Calculated properties

Calculations on Rb2Li2CaBr6 (C2/m, No. 12) with r2SCAN yield a r2SCAN gap without the coupling of 4.93 eV.